Simulation summary

Q: What does r²SCAN give for ZnMg3SeTe3 (#160)?
A: The cell volume V (hexagonal axes) is 732.2 Å³, the number of formula units Z is 3 and the volume per atom is 30.51 Å³.

Task: estimate the r²SCAN+rVV10 result for C16H38I2N4O2 (P-1).
Answer: volume of the conventional unit cell (Z = 1) 537.5 Å³

Task: estimate the AM05 result for Be2LiNaSb2 (#164).
Answer: unit cell volume 117.6 Å³, number of atoms in the cell 6 and volume per atom 19.59 Å³

Q: What does PET-OMAD-S (machine-learned potential) give for InLu3P (#221)?
A: The unit cell volume (5 atoms) is 129.5 Å³.

Task: estimate the r²SCAN result for GaBiCl6 (#148).
Answer: conventional cell volume (hexagonal axes, Z = 3) 600.2 Å³

Task: estimate the GGA-PBE result for Ga4Al2P3As3 (P3m1).
Answer: conventional cell volume 266.7 Å³, number of formula units Z 1 and volume per atom 22.23 Å³

Q: What does GGA-PBEsol give for Mo3Al2 (P4/mbm)?
A: The unit cell volume is 150.0 Å³ and the number of atoms in the cell is 10.

Q: What does r²SCAN give for ReFeN2 (#187)?
A: The cell volume V is 43.84 Å³ and the number of formula units Z is 1.

Q: What does GGA-PBEsol give for CoRh (#166)?
A: The volume of the unit cell (hexagonal axes) is 73.30 Å³ and the number of formula units Z is 3.

Task: estimate the r²SCAN result for Pd2CuHg2 (I4/mmm).
Answer: unit-cell volume 169.7 Å³ and number of formula units Z 2

Task: estimate the SOGGA result for In3Cu3AuAg2Y3 (#44).
Answer: unit-cell volume 451.7 Å³ and number of formula units Z 2

Q: What does r²SCAN give for Tl4LiBr3I2 (#12)?
A: The unit cell volume (Z = 2) is 741.4 Å³.

Q: What does MACE-MPA-0 (machine-learned potential) give for ZnHfTa2O8 (P2)?
A: The cell volume (12 atoms) is 143.5 Å³.

Task: estimate the r²SCAN result for AlGe (#2).
Answer: unit cell volume 1574 Å³, number of formula units Z 40 and volume per atom 19.67 Å³

Task: estimate the GGA-PBEsol result for Au2MgGeO4 (#82).
Answer: conventional cell volume (Z = 2) 220.8 Å³

Task: estimate the HISS+SOC result for BiAlCsH (#156).
Answer: volume of the conventional unit cell (4 atoms) 120.0 Å³ and volume per atom 30.00 Å³

Task: estimate the r²SCANh result for Zn16Mg7PbS24 (#6).
Answer: unit-cell volume 1007 Å³ and number of atoms in the cell 48

Task: estimate the GGA-PBE result for Al2GaInO6 (#146).
Answer: unit-cell volume (hexagonal axes) 305.9 Å³, number of formula units Z 3 and volume per atom 10.20 Å³

Q: What does DFT-LDA give for Ge4SSe3 (Pm)?
A: The unit cell volume is 169.0 Å³ and the number of formula units Z is 1.

Task: estimate the r²SCAN result for Mo2PtB2 (Immm).
Answer: cell volume V 114.6 Å³ and number of atoms in the cell 10

Task: estimate the SOGGA result for Pd3Zr (#139).
Answer: unit cell volume 124.8 Å³, number of formula units Z 2 and volume per atom 15.59 Å³

Task: estimate the GGA-PBEsol result for GeCdZn2O4 (#6).
Answer: unit cell volume (Z = 1) 102.8 Å³

Q: What does DFT-LDA give for Al4Rh3Ru (#123)?
A: The unit cell volume is 102.3 Å³, the number of formula units Z is 1 and the volume per atom is 12.79 Å³.

Q: What does PBE+U give for Al2GdEr2 (#58)?
A: The cell volume V is 513.4 Å³ and the number of formula units Z is 4.

Task: estimate the BEEF-vdW result for Co3Rh3Ir3V2Ta (#2).
Answer: volume of the unit cell (Z = 1) 161.5 Å³ and volume per atom 13.46 Å³

Task: estimate the GGA-PBEsol result for PtNiMo2Ti8 (#139).
Answer: cell volume V 366.4 Å³ and number of atoms in the cell 24

Q: What does HSE give for GaPtNb (#216)?
A: The conventional cell volume is 217.2 Å³, the number of formula units Z is 4 and the volume per atom is 18.10 Å³.

Task: estimate the r²SCAN result for Mn4Te5 (#87).
Answer: cell volume V 471.4 Å³ and number of atoms in the cell 18

Task: estimate the r²SCAN result for CaSi6 (Cmcm).
Answer: unit cell volume 522.2 Å³ and number of atoms in the cell 28

Task: estimate the rev-vdW-DF2 result for AgF2 (Immm).
Answer: conventional cell volume 87.43 Å³ and number of atoms in the cell 6

Task: estimate the PET-MAD-S 1.6 (machine-learned potential) result for B5P3AsSb (#160).
Answer: conventional cell volume (hexagonal axes) 398.8 Å³ and number of formula units Z 3

Q: What does r²SCAN give for NiAg6Zn (P4/mmm)?
A: The cell volume V is 128.0 Å³ and the number of atoms in the cell is 8.